DFT results

compound	symmetry	theory	result
Pb2CdTe3	I4/mmm	SevenNet-0 (machine-learned potential)	cell volume V 402.5 Å³; number of formula units Z 2
C15H13NO5	P1	r2SCAN+rVV10	unit cell volume 616.1 Å³; number of formula units Z 2
Mg5SeTe4	I-4m2	r2SCAN meta-GGA	conventional cell volume 641.3 Å³; number of atoms in the cell 20; volume per atom 32.06 Å³
CaNiZnP2	I-4m2	r2SCAN meta-GGA	volume of the unit cell 163.5 Å³; number of formula units Z 2
BaAu2	Pnma	DFT (PBE)	unit cell volume 378.8 Å³; number of atoms in the cell 12; volume per atom 31.57 Å³
Hg2SSe	P3m1	DFT (PBE)	volume of the conventional unit cell 115.7 Å³; number of formula units Z 1
PtAg3	Pm-3m	r2SCAN meta-GGA	cell volume (Z = 1) 66.69 Å³; volume per atom 16.67 Å³
MgMo4Al	C2/m	r2SCAN meta-GGA	cell volume V (12 atoms) 193.8 Å³
Ga2PAs	R3m	DFT (PBEsol)	unit cell volume (hexagonal axes) 512.7 Å³; number of formula units Z 6
Ti2CN	Pnnm	r2SCAN+SOC	volume of the conventional unit cell (8 atoms) 78.84 Å³
double perovskite Ba2CdWO6	Fm-3m	HSE06 hybrid DFT	conventional cell volume 582.8 Å³; number of atoms in the cell 40; volume per atom 14.57 Å³
AgHgO	P4/mmm	revPBE	unit cell volume 58.68 Å³; number of formula units Z 1; volume per atom 19.56 Å³